We ran DFT (r2SCAN) on the (10-11) surface of Zn2SiO4 (R-3) (ending in O (out of ZnO) over Zn, Zn, O, Si, 2 O (out of 3 O) and 3 O, from the bulk band edges) and found that its CBM depth below vacuum is 4.3 eV.

When the (10-14) surface of NaNbS2 (P63/mmc) (ending in S over S, from the bulk band edges) is calculated with hybrid DFT (HSE06), the CBM depth below vacuum is 2.4 eV.

We ran DFT (r2SCAN) on the (001) surface plane of orthorhombic zinc titanium oxide (Zn2TiO4) (Imma, no. 74) (outermost layer Zn, subsurface 2 O, from the bulk band edges) and found that its CBM depth below vacuum is 4.2 eV.

We ran DFT-PBEsol on the (100) surface plane of tetragonal Li2SrGeS4 (I-42m, no. 121) (16.3 Å film) and found that its CBM depth below vacuum is 4.2 eV.

When the (100) surface plane of triclinic SnP2O7 (P-1, no. 2) (outermost layer 2 O, subsurface O, from the bulk band edges) is calculated with hybrid DFT (HSE06), the CBM depth below vacuum is 4.0 eV.

We ran DFT (r2SCAN) on the (110) surface of La5Si3N9 (Cmce) (ending in half a plane of La4N4 over La, from the bulk band edges) and found that its CBM depth below vacuum is 0.7 eV.

When the (01-1) surface plane of triclinic C20H32CdN4O6S2 (P-1, no. 2) (outermost layer H (out of C2O2NH2), subsurface H, 2 H (out of NH2), C2H (out of C3H3), CH2 (out of C3H3), N (out of NH2), 3 H, H, H, C2O2NH (out of C2O2NH2) and C2OH2, from the bulk band edges) is calculated with hybrid DFT (HSE06), the CBM depth below vacuum is 1.9 eV.

We ran hybrid DFT (HSE06) on the (10-1) surface plane of monoclinic C13H14Cl2N2Pb (P21/m, no. 11) (outermost layer Pb, subsurface 2 H, from the bulk band edges) and found that its CBM depth below vacuum is 1.8 eV.